Computed values

crystal & symmetry & method & net spin moment [μB per atom] \\
\hline
ordered ScTiCu4In0.5Ga1.5 & No. 139 & PBEsol & 0.1 \\